When hexagonal B1 La1 Pt4 (space group No. 191) is calculated with DFT (r2SCAN), the cell volume V (12 atoms) is 200.6 Å³ and the volume per atom is 16.72 Å³.

We ran r²SCAN+D3(BJ)-ATM on tetragonal Ag1 Sn1 (space group No. 87) and found that its cell volume V (Z = 8) is 354.6 Å³.

We ran DFT (r2SCAN) on orthorhombic Fe6 Ga6 Zr1 (space group No. 71) and found that its conventional cell volume is 362.2 Å³, its number of atoms in the cell is 26 and its volume per atom is 13.93 Å³.

We ran DFT (r2SCAN) on tetragonal Ir2 Ni2 Pt1 (space group No. 139) and found that its conventional cell volume is 130.7 Å³, its number of formula units Z is 2 and its volume per atom is 13.07 Å³.

We ran DFT (r2SCAN) on CsCl-type RuSi (space group Pm-3m) and found that its volume of the unit cell (2 atoms) is 24.70 Å³ and its volume per atom is 12.35 Å³.

When AgIn5Hf2(BO3)8 (space group P63/m) is calculated with DFT (r2SCAN), the cell volume V is 864.0 Å³, the number of atoms in the cell is 80 and the volume per atom is 10.80 Å³.

When trigonal Al2 As1 P1 (space group No. 156) is calculated with DFT (r2SCAN), the unit cell volume is 260.2 Å³ and the number of formula units Z is 3.

When tetragonal Ga1 Gd1 Li2 S4 (space group No. 121) is calculated with DFT (r2SCAN), the volume of the conventional unit cell (Z = 2) is 302.9 Å³.

We ran vdW-DF-cx on orthorhombic Cd2 Mg1 Te4 Zn1 (space group No. 25) and found that its unit cell volume is 260.3 Å³, its number of formula units Z is 1 and its volume per atom is 32.54 Å³.

When tetragonal B1 Ce2 Ni2 Rh4 (space group No. 139) is calculated with DFT (r2SCAN), the unit-cell volume is 265.0 Å³ and the number of atoms in the cell is 18.

When tetragonal Cs2 Te4 Ti1 Zn1 (space group No. 121) is calculated with DFT (r2SCAN), the cell volume (16 atoms) is 605.7 Å³.

We ran r²SCAN+U on In2NpO6 (space group P42/mnm) and found that its unit cell volume (18 atoms) is 241.0 Å³ and its volume per atom is 13.39 Å³.

We ran PET-MAD-S 1.6+D3(BJ) (machine-learned potential) on orthorhombic Al1 In2 N3 (space group No. 44) and found that its unit cell volume is 162.3 Å³ and its number of formula units Z is 2.

When orthorhombic Au1 Cs4 H3 (space group No. 25) is calculated with DFT (PBEsol), the unit cell volume is 281.1 Å³ and the number of atoms in the cell is 8.

We ran r²SCAN+rVV10 on La4SnBiSe2 (space group P2/m) and found that its conventional cell volume (Z = 1) is 257.0 Å³.

When tetragonal Ir1 Np1 P1 (space group No. 109) is calculated with DFT (r2SCAN), the unit cell volume (12 atoms) is 229.8 Å³ and the volume per atom is 19.15 Å³.

When rhombohedral C1 Si6 (space group No. 160) is calculated with Tersoff (force field), the unit cell volume (hexagonal axes, Z = 6) is 709.0 Å³.

When hexagonal B2 Co3 Ta1 (space group No. 191) is calculated with DFT-LDA, the conventional cell volume is 56.41 Å³ and the number of formula units Z is 1.

When Gd3Al5O12 (space group P-3m1) is calculated with DFT (r2SCAN), the unit cell volume (20 atoms) is 227.4 Å³ and the volume per atom is 11.37 Å³.

When half-Heusler ZrPdSn is calculated with DFT (PBE), the unit cell volume (Z = 4) is 261.0 Å³.

We ran AM05 on cubic Pd1 Si1 Ti1 (space group No. 216) and found that its cell volume is 195.9 Å³ and its number of formula units Z is 4.

We ran DFT (r2SCAN) on Ti2V3CrB2C4 (space group Amm2) and found that its cell volume is 222.7 Å³ and its number of formula units Z is 2.

When monoclinic Hf1 N3 Ti1 Zr1 (space group No. 8) is calculated with DFT (r2SCAN), the cell volume is 132.9 Å³ and the number of formula units Z is 2.

We ran DFT (r2SCAN) on PbSnO3 (space group I4/m) and found that its unit cell volume is 681.2 Å³ and its number of formula units Z is 8.